Compound & Symmetry & Method & Volume of the unit cell (Z = 2) [Å³] \\
\hline
Fr$_3$InGa$_8$ & I-4m2 & r²SCAN & 677.8 \\